Compound	Space group	Theory	Result
HfN2Ti3	Imma, No. 74	PET-MAD-S 1.6 (machine-learned potential)	cell volume V 313.9 Å³; number of formula units Z 4
HfMo4Ta5	P4/mmm, No. 123	MACE-MPA-0 (machine-learned potential)	cell volume V (10 atoms) 175.0 Å³; volume per atom 17.50 Å³
O5Ta2	Pmmn, No. 59	SevenNet-l3i5 (machine-learned potential)	cell volume V (Z = 2) 198.3 Å³
CaLi2O4Si	P3121, No. 152	PBEsol	cell volume V (24 atoms) 254.6 Å³
C4MoSiZr2	P3m1, No. 156	r2SCAN	cell volume V 112.0 Å³; number of atoms in the cell 8; volume per atom 14.01 Å³
In3AlGa2As6	P31m	PET-OMAD-S (machine-learned potential)	cell volume V (12 atoms) 305.9 Å³; volume per atom 25.49 Å³
PdPt3Si2	Cm, No. 8	r2SCAN	cell volume V 184.5 Å³; number of atoms in the cell 12; volume per atom 15.37 Å³
AlCoNbRh	P4mm, No. 99	r2SCAN	cell volume V 54.09 Å³; number of atoms in the cell 4
hexagonal GeSb4Te7	-	LDA	cell volume V 364.3 Å³; number of atoms in the cell 12
AuBe55	P-6, No. 174	r2SCAN	cell volume V 456.4 Å³; number of atoms in the cell 56
Cl6HfLi2	R-3, No. 148	r2SCAN+D3(BJ)	cell volume V (hexagonal axes) 600.1 Å³; number of atoms in the cell 27
C	Fd-3m, No. 227	CHGNet 0.3.0 (machine-learned potential)	cell volume V 45.60 Å³; number of atoms in the cell 8; volume per atom 5.700 Å³
double perovskite Cs2NaScCl6	Fm-3m	r2SCAN+rVV10	cell volume V 1124 Å³; number of atoms in the cell 40; volume per atom 28.10 Å³
SnTi3	Cmcm, No. 63	HSE06	cell volume V (Z = 4) 282.0 Å³
Ca3Li2P4Zn2	P-3m1, No. 164	r2SCAN+SOC	cell volume V 210.1 Å³; number of formula units Z 1
CW	P213, No. 198	rSCAN	cell volume V 83.95 Å³; number of atoms in the cell 8
GePd4Si2SnZr4	Pm, No. 6	PBEsol	cell volume V 229.3 Å³; number of atoms in the cell 12; volume per atom 19.11 Å³
AuCu3-type LaPd3	-	PBEsol	cell volume V (Z = 1) 71.48 Å³
FeGa2Ir3Mn6	I-4m2, No. 119	r2SCAN	cell volume V 329.5 Å³; number of atoms in the cell 24
Mg2O3Zn	P-3m1, No. 164	r2SCAN	cell volume V (Z = 1) 56.64 Å³
AlLa3	Pm-3m, No. 221	PBEsol	cell volume V 116.7 Å³; number of atoms in the cell 4
Ga2TeSe	P63mc	r2SCAN+D3(BJ)	cell volume V (8 atoms) 219.5 Å³
HfO4Si	C2221, No. 20	SevenNet-0 (machine-learned potential)	cell volume V (48 atoms) 1034 Å³
GaO6TaTi	P42nm, No. 102	r2SCANh	cell volume V 190.6 Å³; number of atoms in the cell 18